TmMg(100)/TaTe₂(201̄) by r2SCAN+rVV10 => work of separation 1.94 J/m², shortest distance across 2.95 Å, contact potential -1.81 eV
ErNiAl (P6̄2m, No. 189) by r2SCAN meta-GGA (remark: 4f moments left out) => net magnetic moment 0.00 μB per atom [experiment: saturation moment per atom 2.47 μB (Fe2P type, extrapolated from fields up to 20 kOe)]
Sn₄SiTe₆ (Cc, No. 9) by r2SCAN+rVV10 shifted to the HSE06 gap => refractive index at long wavelengths 3.86, electronic permittivity 14.9, refractive index at 589 nm 3.93, birefringence at long wavelengths 0.842, birefringence at 589 nm 0.415, onset of direct absorption at 1 per μm 1.09 eV
KPb₂Cl₅ (P2₁/c, No. 14) by r2SCAN+rVV10 => elastic constant (C11) 49.9 GPa, elastic constant (C12) 23.3 GPa, elastic constant (C13) 23.8 GPa, elastic constant (C22) 42.3 GPa, elastic constant (C23) 17.8 GPa, elastic constant (C33) 42.2 GPa
CsK₂Tl₃F₆ (C2/m, No. 12) by r2SCAN + spin-orbit coupling => valence spin splitting 0.00 meV, valence spin splitting coefficient α 0.00 eV Å, conduction spin splitting 0.00 meV, conduction spin splitting coefficient α 0.00 eV Å
Hf₇Co₂As₂ (Imm2, No. 44) by r2SCAN meta-GGA => mean Bader basin volume (Hf) 16.4 Å³, mean Bader basin volume (Co) 21.5 Å³, mean Bader basin volume (As) 24.6 Å³
Al₂O₃-Y₂O₃-SiO₂ glass (molar ratio 36:24:40) by r2SCAN+rVV10 (remark: a learned potential made the glass) => harmonic heat capacity (100 K) 0.220 J/(g K), harmonic heat capacity (150 K) 0.350 J/(g K), harmonic heat capacity (200 K) 0.458 J/(g K), harmonic heat capacity (250 K) 0.543 J/(g K), harmonic heat capacity (300 K) 0.611 J/(g K), harmonic heat capacity (400 K) 0.706 J/(g K)
La2MgRh3P4 (P-4m2) by r2SCAN meta-GGA => states at the Fermi level 0.34 per eV per atom
Ni2PdGa2 (P4/mbm) by r2SCAN meta-GGA => mean Bader basin volume (Ni) 12.0 Å³, mean Bader basin volume (Pd) 16.6 Å³, mean Bader basin volume (Ga) 11.8 Å³
HfV₄S₈ (P6₃/mmc, No. 194) by r2SCAN meta-GGA => cohesive energy with spin-orbit coupling 4.95 eV/atom
Ti₂TaSi₂ (P4/mbm, No. 127) by r2SCAN meta-GGA => permittivity at 633 nm (ε1) 2.3, permittivity at 633 nm (ε2) 18
Bi₂WO₄(TeO₃)₂ (C2/c, No. 15), p-type carriers by HSE06 + spin-orbit coupling => Seebeck coefficient at 900 K (doping 1e+18 per cm³) 744 μV/K, Seebeck coefficient at 900 K (doping 1e+19 per cm³) 546 μV/K, Seebeck coefficient at 900 K (doping 1e+20 per cm³) 349 μV/K, Seebeck coefficient at 900 K (doping 1e+21 per cm³) 159 μV/K
CoPtSi₄ (P4/mmm, No. 123), external pressure of 9 GPa by GGA-PBEsol => volume 13.4 Å³ per atom
CoCu₃(112̄0) surface (P6̄m2, No. 187), 6.2-Å-thick slab by r2SCAN meta-GGA => density of states within about 0.2 eV of the Fermi level 0.460 states/eV per atom, spin polarisation near the Fermi level -29.31 %, largest spin moment on one atom 2.083 μB
V₆WMo₅ (Immm, No. 71) by r2SCAN meta-GGA => states at the Fermi level 0.66 per eV per atom
Ca₂LaRuO₆ (P2₁, No. 4) by HSE06 hybrid DFT => calculated band gap 2.72 eV
NaAlPH (P6₃mc, No. 186) by GGA-PBEsol => volume 17.2 Å³ per atom
Ta(110)/HfS₃(001) by r2SCAN+rVV10 => shortest distance across 2.34 Å, interface dipole 0.24 eV
zircon-type ScAsO₄, conduction electrons by r2SCAN + spin-orbit coupling => highest power factor over relaxation time (300 K) 6.2 ×10¹⁰ W/(m K² s), highest power factor over relaxation time (600 K) 20 ×10¹⁰ W/(m K² s), highest power factor over relaxation time (900 K) 36 ×10¹⁰ W/(m K² s)
Ba₈GeN₂ (C2/m, No. 12) by r2SCAN+rVV10 => states at the Fermi level 0.42 per eV per atom
Ag₂CuSnSe₄ (I4̄, No. 82) by r2SCAN meta-GGA => volume 25.5 Å³ per atom
CrNi6Ir (I4/mmm) by r2SCAN meta-GGA => plasma frequency 4.34 eV, rms Fermi velocity 2.47 ×10⁵ m/s, resistivity times mean free path 7.68 ×10⁻¹⁶ Ω m², lowest plasma frequency 4.17 eV, highest plasma frequency 4.42 eV, resistivity times mean free path along best axis 7.40 ×10⁻¹⁶ Ω m²
RbY₃Ag₂Te₆ (C2/m, No. 12) by r2SCAN+rVV10 => energy above hull 89 meV/atom, cohesive energy 4.13 eV/atom, density 5.30 g/cm³, formation energy with spin-orbit coupling -1.187 eV/atom
CaNb₂Se₄(100) surface (Pbcn, No. 60) by r2SCAN meta-GGA => surface energy 0.69 J/m²